Computed values

GdRhH$_{2}$ [P4/mmm] | DFT-r2SCAN | largest atomic moment 7.00 μB | magnetisation 1.80 T | size of the spin polarisation at Fermi level 21 % | lead of parallel spins over the best other order 11 meV per magnetic atom